{"formula": "orthorhombic Sn8HgAu", "sg": "C222", "xc": "SevenNet-l3i5 (machine-learned potential)", "unit-cell volume [Å³]": 551.3, "number of atoms in the cell": 20}
{"formula": "perovskite BaZrS3", "sg": "Pnma", "xc": "r²SCAN", "unit-cell volume [Å³]": 502.8, "number of atoms in the cell": 20}
{"formula": "orthorhombic Cd2Ir4B3", "sg": "Imm2", "xc": "r2SCAN+rVV10", "unit-cell volume [Å³]": 234.2, "number of atoms in the cell": 18}
{"formula": "tetragonal MnP2O6", "sg": "I-42m", "xc": "PBE", "unit-cell volume (36 atoms) [Å³]": 752.0, "volume per atom [Å³]": 20.89}
{"formula": "monoclinic SnAg2BeTe4", "sg": "C2", "xc": "PBEsol", "unit-cell volume [Å³]": 467.2, "number of formula units Z": 2}
{"formula": "orthorhombic Pt5PdMg2", "sg": "Pbam", "xc": "r²SCAN", "unit-cell volume [Å³]": 242.7, "number of formula units Z": 2}
{"formula": "trigonal W2MoTa3C3", "sg": "P3m1", "xc": "HSE06", "unit-cell volume (Z = 1) [Å³]": 116.9}
{"formula": "SnGeC4", "sg": "Cm", "xc": "AM05", "unit-cell volume [Å³]": 144.7, "number of atoms in the cell": 12, "volume per atom [Å³]": 12.06}
{"formula": "Ag7S4", "sg": "P21", "xc": "r²SCAN", "unit-cell volume [Å³]": 446.4, "number of atoms in the cell": 22, "volume per atom [Å³]": 20.29}
{"formula": "tetragonal AlZr6Ge", "sg": "P42", "xc": "r²SCAN", "unit-cell volume [Å³]": 688.6, "number of atoms in the cell": 32, "volume per atom [Å³]": 21.52}
{"formula": "orthorhombic HgAs2", "sg": "Pna21", "xc": "r²SCAN", "unit-cell volume [Å³]": 330.6, "number of formula units Z": 4, "volume per atom [Å³]": 27.55}
{"formula": "orthorhombic Ta2HfSiGe", "sg": "Pmc21", "xc": "HSE06", "unit-cell volume (Z = 2) [Å³]": 166.3}
{"formula": "orthorhombic SnZnCa", "sg": "Pnma", "xc": "r²SCAN", "unit-cell volume [Å³]": 285.0, "number of atoms in the cell": 12}
{"formula": "cubic IrSr2", "sg": "Fm-3m", "xc": "PBEsol", "unit-cell volume (12 atoms) [Å³]": 361.8, "volume per atom [Å³]": 30.15}
{"formula": "WOsB2", "sg": "Pmc21", "xc": "r²SCAN", "unit-cell volume [Å³]": 80.96, "number of atoms in the cell": 8}
{"formula": "orthorhombic Pb4SiGe5", "sg": "Imm2", "xc": "r²SCAN", "unit-cell volume [Å³]": 591.4, "number of formula units Z": 2, "volume per atom [Å³]": 29.57}
{"formula": "ZrCu2Ge2", "sg": "I4/mmm", "xc": "PBEsol", "unit-cell volume [Å³]": 151.3, "number of formula units Z": 2, "volume per atom [Å³]": 15.13}
{"formula": "orthorhombic Ga3Zn2Mg", "sg": "Cmmm", "xc": "HSE06", "unit-cell volume (Z = 2) [Å³]": 207.3}
{"formula": "triclinic Ba2ZnScB3O9", "sg": "P-1", "xc": "r²SCAN", "unit-cell volume (Z = 2) [Å³]": 415.7}
{"formula": "Ag2CuSn", "sg": "Pmm2", "xc": "PBE", "unit-cell volume (Z = 2) [Å³]": 143.3}
{"formula": "cubic FeAgCs2F6", "sg": "Fm-3m", "xc": "PBE", "unit-cell volume [Å³]": 731.2, "number of atoms in the cell": 40}
{"formula": "trigonal Zn2GeGa5", "sg": "P3m1", "xc": "r²SCAN", "unit-cell volume [Å³]": 158.5, "number of atoms in the cell": 8}
{"formula": "monoclinic GaNaRb2I4", "sg": "P2/m", "xc": "PBEsol", "unit-cell volume (8 atoms) [Å³]": 322.6}
{"formula": "hexagonal Ba4Ge3S9Cl2", "sg": "P63", "xc": "r2SCAN+rVV10", "unit-cell volume [Å³]": 1000, "number of formula units Z": 2}